Computed values

With r²SCAN + SOC, we obtain for conduction electrons in yttrium beryllium oxide (Y2BeO4) [#62] a highest power factor over relaxation time (300 K) of 3.1 ×10¹⁰ W/(m K² s), a highest power factor over relaxation time (600 K) of 8.3 ×10¹⁰ W/(m K² s) and a highest power factor over relaxation time (900 K) of 14 ×10¹⁰ W/(m K² s).

With HSE06 + SOC, we obtain for positive charge carriers (holes) in ruthenium molybdenum selenide (RuMo2Se4) [#2] a highest power factor over relaxation time (with a coefficient of at least 100 microvolt per K, 300 K) of 3.6 ×10¹⁰ W/(m K² s) and a highest power factor over relaxation time (with a coefficient of at least 100 microvolt per K, 600 K) of 12 ×10¹⁰ W/(m K² s).

Calculations on electrons in GaAlP2 [R3m] with HSE06 + SOC yield a highest power factor over relaxation time (300 K) of 12 ×10¹⁰ W/(m K² s), a highest power factor over relaxation time (600 K) of 36 ×10¹⁰ W/(m K² s) and a highest power factor over relaxation time (900 K) of 78 ×10¹⁰ W/(m K² s).

With r²SCAN + SOC, we obtain for positive charge carriers (holes) in tellurium trioxide [#62] a highest power factor over relaxation time (300 K) of 18 ×10¹⁰ W/(m K² s), a highest power factor over relaxation time (600 K) of 31 ×10¹⁰ W/(m K² s) and a highest power factor over relaxation time (900 K) of 34 ×10¹⁰ W/(m K² s).

With r²SCAN + SOC, we obtain for conduction electrons in pilsenite (Bi4Te3) (remark: The undoped crystal's own electrons and holes change the coefficient by 10 μV/K or more up to 10¹⁹ per cm³ at 300 K, up to 10²⁰ at 600 K and up to 10²⁰ at 900 K, and the second set's often at heavier doping and lower temperature too. Those values hang on the overlap, and on giving electrons and holes the same relaxation time. r2SCAN can close a real gap) a highest power factor over relaxation time (600 K) of 59 ×10¹⁰ W/(m K² s) and a highest power factor over relaxation time (900 K) of 76 ×10¹⁰ W/(m K² s).

Calculations on positive charge carriers (holes) in CuSrSeF [#129] with r²SCAN + SOC yield a highest power factor over relaxation time (300 K) of 13 ×10¹⁰ W/(m K² s), a highest power factor over relaxation time (600 K) of 28 ×10¹⁰ W/(m K² s) and a highest power factor over relaxation time (900 K) of 38 ×10¹⁰ W/(m K² s).

With r²SCAN + SOC, we obtain for positive charge carriers (holes) in Sn4Te3Se [#65] (remark: The undoped crystal's own electrons and holes change the coefficient by 10 μV/K or more up to 10¹⁹ per cm³ at 300 K, up to 10¹⁹ at 600 K and up to 10²⁰ at 900 K, and the second set's often at heavier doping and lower temperature too. Those values, of which some even have their sign reversed, hang on the overlap, and on giving electrons and holes the same relaxation time. r2SCAN can close a real gap. HSE06 gives these bands no gap) a highest power factor over relaxation time (300 K) of 26 ×10¹⁰ W/(m K² s), a highest power factor over relaxation time (600 K) of 73 ×10¹⁰ W/(m K² s) and a highest power factor over relaxation time (900 K) of 120 ×10¹⁰ W/(m K² s).

With HSE06 + SOC, we obtain for electrons in Zn2InSbO6 [R3] a highest power factor over relaxation time (300 K) of 2.0 ×10¹⁰ W/(m K² s), a highest power factor over relaxation time (600 K) of 5.6 ×10¹⁰ W/(m K² s) and a highest power factor over relaxation time (900 K) of 10 ×10¹⁰ W/(m K² s).

With HSE06 + SOC, we obtain for conduction electrons in lanthanum gold oxide (LaAuO) [#129] a highest power factor over relaxation time (300 K) of 18 ×10¹⁰ W/(m K² s), a highest power factor over relaxation time (600 K) of 35 ×10¹⁰ W/(m K² s) and a highest power factor over relaxation time (900 K) of 47 ×10¹⁰ W/(m K² s).

Calculations on positive charge carriers (holes) in thallium dysprosium selenide (TlDySe2) [#166] with DFT-HSE06 yield a highest power factor over relaxation time (300 K) of 2.4 ×10¹⁰ W/(m K² s), a highest power factor over relaxation time (600 K) of 6.5 ×10¹⁰ W/(m K² s) and a highest power factor over relaxation time (900 K) of 12 ×10¹⁰ W/(m K² s).

Calculations on conduction electrons in AlCuTeSe [#9] with HSE06 + SOC yield a highest power factor over relaxation time (300 K) of 11 ×10¹⁰ W/(m K² s), a highest power factor over relaxation time (600 K) of 40 ×10¹⁰ W/(m K² s) and a highest power factor over relaxation time (900 K) of 77 ×10¹⁰ W/(m K² s).

With r²SCAN + SOC, we obtain for positive charge carriers (holes) in ScLaGe2O7 [#5] a highest power factor over relaxation time (300 K) of 15 ×10¹⁰ W/(m K² s), a highest power factor over relaxation time (600 K) of 21 ×10¹⁰ W/(m K² s) and a highest power factor over relaxation time (900 K) of 21 ×10¹⁰ W/(m K² s).

Calculations on conduction electrons in barium antimonate [#162] with r²SCAN + SOC yield a highest power factor over relaxation time (300 K) of 2.8 ×10¹⁰ W/(m K² s), a highest power factor over relaxation time (600 K) of 7.7 ×10¹⁰ W/(m K² s) and a highest power factor over relaxation time (900 K) of 14 ×10¹⁰ W/(m K² s).

With r²SCAN + SOC, we obtain for electrons in Ca(OH)2 [C2/c] a highest power factor over relaxation time (300 K) of 2.9 ×10¹⁰ W/(m K² s), a highest power factor over relaxation time (600 K) of 8.0 ×10¹⁰ W/(m K² s) and a highest power factor over relaxation time (900 K) of 14 ×10¹⁰ W/(m K² s).

Calculations on conduction electrons in ThSiS [#139] with HSE06 + SOC yield a highest power factor over relaxation time (300 K) of 63 ×10¹⁰ W/(m K² s) and a highest power factor over relaxation time (600 K) of 76 ×10¹⁰ W/(m K² s).

With r²SCAN + SOC, we obtain for positive charge carriers (holes) in Ag2YSbS4 [#10] (remark: The undoped crystal's own electrons and holes change the coefficient by 10 μV/K or more up to 10¹⁸ per cm³ at 600 K and up to 10¹⁹ at 900 K, and the second set's often at heavier doping and lower temperature too. Those values hang on the gap, and on giving electrons and holes the same relaxation time. r2SCAN usually makes a gap too narrow. HSE06 gives these bands a gap of 0.79 eV) a highest power factor over relaxation time (300 K) of 22 ×10¹⁰ W/(m K² s), a highest power factor over relaxation time (600 K) of 59 ×10¹⁰ W/(m K² s) and a highest power factor over relaxation time (900 K) of 89 ×10¹⁰ W/(m K² s).

Calculations on positive charge carriers (holes) in barium copper arsenide (BaCuAs) [#187] with r²SCAN + SOC (remark: The undoped crystal's own electrons and holes change the coefficient by 10 μV/K or more up to 10¹⁸ per cm³ at 300 K, up to 10¹⁹ at 600 K and up to 10²⁰ at 900 K, and the second set's often at heavier doping and lower temperature too. Those values hang on the gap, and on giving electrons and holes the same relaxation time. r2SCAN usually makes a gap too narrow. HSE06 gives these bands a gap of 0.55 eV) yield a highest power factor over relaxation time (with a coefficient of at least 100 microvolt per K, 900 K) of 31 ×10¹⁰ W/(m K² s).

Calculations on conduction electrons in beta-strontium orthosilicate [#14] with HSE06 + SOC yield a highest power factor over relaxation time (300 K) of 2.7 ×10¹⁰ W/(m K² s), a highest power factor over relaxation time (600 K) of 7.4 ×10¹⁰ W/(m K² s) and a highest power factor over relaxation time (900 K) of 13 ×10¹⁰ W/(m K² s).

With HSE06 + SOC, we obtain for holes in BaCa2MgSi2O8 [P-3] (remark: The holes are so heavy that they may hop rather than move in bands, which the calculation assumes) a highest power factor over relaxation time (300 K) of 16 ×10¹⁰ W/(m K² s), a highest power factor over relaxation time (600 K) of 20 ×10¹⁰ W/(m K² s) and a highest power factor over relaxation time (900 K) of 21 ×10¹⁰ W/(m K² s).

Calculations on positive charge carriers (holes) in KGeON [#29] with r²SCAN + SOC yield a highest power factor over relaxation time (300 K) of 7.4 ×10¹⁰ W/(m K² s), a highest power factor over relaxation time (600 K) of 18 ×10¹⁰ W/(m K² s) and a highest power factor over relaxation time (900 K) of 22 ×10¹⁰ W/(m K² s).

With r²SCAN + SOC, we obtain for positive charge carriers (holes) in CdAg2SiTe3S [#8] (remark: The undoped crystal's own electrons and holes change the coefficient by 10 μV/K or more up to 10¹⁹ per cm³ at 900 K, and the second set's often at heavier doping and lower temperature too. Those values hang on the gap, and on giving electrons and holes the same relaxation time. r2SCAN usually makes a gap too narrow. HSE06 gives these bands a gap of 1.13 eV) a highest power factor over relaxation time (with a coefficient of at least 100 microvolt per K, 300 K) of 8.8 ×10¹⁰ W/(m K² s).

Calculations on holes in CaY2S4 [Pnma] with r²SCAN + SOC yield a highest power factor over relaxation time (300 K) of 5.6 ×10¹⁰ W/(m K² s), a highest power factor over relaxation time (600 K) of 12 ×10¹⁰ W/(m K² s) and a highest power factor over relaxation time (900 K) of 17 ×10¹⁰ W/(m K² s).

Calculations on holes in HoPO4 [I41/amd] with DFT-HSE06 yield a highest power factor over relaxation time (300 K) of 18 ×10¹⁰ W/(m K² s), a highest power factor over relaxation time (600 K) of 50 ×10¹⁰ W/(m K² s) and a highest power factor over relaxation time (900 K) of 68 ×10¹⁰ W/(m K² s).

With HSE06 + SOC, we obtain for conduction electrons in strontium bismuth oxide (Sr2Bi2O5) [#62] a highest power factor over relaxation time (300 K) of 21 ×10¹⁰ W/(m K² s), a highest power factor over relaxation time (600 K) of 45 ×10¹⁰ W/(m K² s) and a highest power factor over relaxation time (900 K) of 67 ×10¹⁰ W/(m K² s).